{"compound": "schiavinatoite (NbBO4)", "method": "HSE06, on the structure from r²SCAN+rVV10", "electronic contribution to the relative permittivity at the HSE06 level": 5.04}
{"compound": "ZnTlCl3", "space_group": "#12", "system": "neutral V_Zn center, 30-atom cell, chemical potentials of the pure elements", "method": "hybrid DFT (HSE06)", "remark": "doubtful: it includes the strain energy of another functional's geometry", "ΔEf [eV]": 5.2}
{"compound": "Mg2K2Si2O7", "space_group": "#162", "system": "pressurized to 3 GPa", "method": "HSE06+BSE", "589 nm refractive index with excitonic contributions included": 1.751}
{"compound": "V3NbO8", "space_group": "#8", "method": "Meep, on r²SCAN+U with the gap of HSE06", "extinction ratio of the wire grid at 248 nm [dB]": 12.0, "wire-grid polarizer transmittance at 248 nm [%]": 66}